First-principles data

Ir₆Mg₂B (Fm3̄m, No. 225)
functional: r2SCAN
N_5d(E_F) of Ir in states/(eV·Ir atom): 0.83
N_2p(E_F) of B in states/(eV·B atom): 0.31

Co4RhIr3 (C2/m)
functional: r2SCAN
N_3d(E_F) of Co in states/(eV·Co atom): 1.03
N_4d(E_F) of Rh in states/(eV·Rh atom): 0.86
N_5d(E_F) of Ir in states/(eV·Ir atom): 0.97

Ni₁₁Zr₉ (I4/m, No. 87)
functional: r2SCAN
N_4d(E_F) of Zr in states/(eV·Zr atom): 0.66
N_3d(E_F) of Ni in states/(eV·Ni atom): 0.33

Na2YIrO6 (P21/c)
functional: r2SCAN
N_4d(E_F) of Y in states/(eV·Y atom): 0.065
N_5d(E_F) of Ir in states/(eV·Ir atom): 1.51
N_2p(E_F) of O in states/(eV·O atom): 0.44

GeVS₂ (P6₃/mmc, No. 194)
functional: r2SCAN
N_4s(E_F) of Ge in states/(eV·Ge atom): 0.083
N_4p(E_F) of Ge in states/(eV·Ge atom): 0.24
N_3d(E_F) of V in states/(eV·V atom): 0.70
N_3p(E_F) of S in states/(eV·S atom): 0.075

Au₆Ag₃Ge (P2₁/m, No. 11)
functional: r2SCAN
N_4d(E_F) of Ag in states/(eV·Ag atom): 0.051
N_5d(E_F) of Au in states/(eV·Au atom): 0.088
N_4s(E_F) of Ge in states/(eV·Ge atom): 0.10
N_4p(E_F) of Ge in states/(eV·Ge atom): 0.51

half-Heusler NiMnSb
functional: r2SCAN
N_3d(E_F) of Mn in states/(eV·Mn atom): 0.22
N_3d(E_F) of Ni in states/(eV·Ni atom): 0.24
N_5s(E_F) of Sb in states/(eV·Sb atom): 0.029
N_5p(E_F) of Sb in states/(eV·Sb atom): 0.28

Y₈CAs₄S₃ (R3̄m, No. 166)
functional: r2SCAN
N_4d(E_F) of Y in states/(eV·Y atom): 0.32
N_2p(E_F) of C in states/(eV·C atom): 0.087
N_4s(E_F) of As in states/(eV·As atom): 0.002
N_4p(E_F) of As in states/(eV·As atom): 0.077
N_3p(E_F) of S in states/(eV·S atom): 0.047

BiPdBaSb (Cmcm, No. 63)
functional: r2SCAN+rVV10
N_5d(E_F) of Ba in states/(eV·Ba atom): 0.21
N_4d(E_F) of Pd in states/(eV·Pd atom): 0.20
N_6s(E_F) of Bi in states/(eV·Bi atom): 0.024
N_6p(E_F) of Bi in states/(eV·Bi atom): 0.35
N_5s(E_F) of Sb in states/(eV·Sb atom): 0.033
N_5p(E_F) of Sb in states/(eV·Sb atom): 0.34

Cr₃P₄O₁₆ (Cccm, No. 66)
functional: r2SCAN+U+rVV10
N_3d(E_F) of Cr in states/(eV·Cr atom): 0.71
N_3p(E_F) of P in states/(eV·P atom): 0.010
N_2p(E_F) of O in states/(eV·O atom): 0.30

ZnZrHf₂ (P2/m, No. 10)
functional: r2SCAN
N_5d(E_F) of Hf in states/(eV·Hf atom): 0.50
N_4d(E_F) of Zr in states/(eV·Zr atom): 0.78
N_3d(E_F) of Zn in states/(eV·Zn atom): 0.010

Cu₃Ni₂ (R3̄m, No. 166)
functional: r2SCAN
N_3d(E_F) of Ni in states/(eV·Ni atom): 1.58
N_3d(E_F) of Cu in states/(eV·Cu atom): 0.13

Ga₄MgY (Immm, No. 71)
functional: r2SCAN
N_4d(E_F) of Y in states/(eV·Y atom): 0.70
N_4s(E_F) of Ga in states/(eV·Ga atom): 0.040
N_4p(E_F) of Ga in states/(eV·Ga atom): 0.20

Al₃Fe₂La₅ (Cmcm, No. 63)
functional: r2SCAN
N_5d(E_F) of La in states/(eV·La atom): 0.83
N_4f(E_F) of La in states/(eV·La atom): 0.093
N_3d(E_F) of Fe in states/(eV·Fe atom): 0.68
N_3p(E_F) of Al in states/(eV·Al atom): 0.39

Mn₂ScSi₂ (Pbcm, No. 57)
functional: r2SCAN
N_3d(E_F) of Sc in states/(eV·Sc atom): 0.47
N_3d(E_F) of Mn in states/(eV·Mn atom): 0.69
N_3p(E_F) of Si in states/(eV·Si atom): 0.13

MgLa₃O (Imm2, No. 44)
functional: r2SCAN+rVV10
N_5d(E_F) of La in states/(eV·La atom): 1.16
N_4f(E_F) of La in states/(eV·La atom): 0.14
N_2p(E_F) of O in states/(eV·O atom): 0.068